Calculated properties

r2SCAN+U gives Ba2FeO3 [Pnma] a total spin moment per formula unit of 0.00 μB.
GGA-PBE gives tetragonal Co3Fe13 [P4/mmm, tetragonal] a total spin moment per formula unit of 37.66 μB.
r²SCAN gives triclinic F18Fe2Sr2Zn5 [P-1, triclinic] (remark: another spin order may be lower) a total spin moment per formula unit of 7.99 μB.
GGA-PBEsol gives rhombohedral BaCrF6 [R-3, rhombohedral] (remark: another spin order may be lower) a total spin moment per formula unit of 2.0 μB.
MGGAC predicts that tetragonal AlFeSn [I4mm, tetragonal] (remark: other calculations of this phase find no net moment) has a total spin moment per formula unit of 1.00 μB.
HSE gives PbSn3O8 [P3221] a total spin moment per formula unit of 0.00 μB.
r2SCAN+U predicts that cubic K2LaO10Sb3 [P23, cubic] has a total spin moment per formula unit of 0.00 μB.
r2SCAN+D4 gives monoclinic F6O4S3 [C2, monoclinic] a total spin moment per formula unit of 0.00 μB.
GGA-PBE gives hexagonal CoNiRu2 [P-6m2, hexagonal] (remark: another spin order may be lower) a total spin moment per formula unit of 0.84 μB.
r²SCAN gives monoclinic Ba3MoOSe4 [Cm, monoclinic] a total spin moment per formula unit of 0.00 μB.
r²SCAN gives Li4TeO5 [P-1] a total spin moment per formula unit of 0.00 μB.
r²SCAN predicts that cubic CoEuH6Na [F-43m, cubic] has a total spin moment per formula unit of 7.00 μB.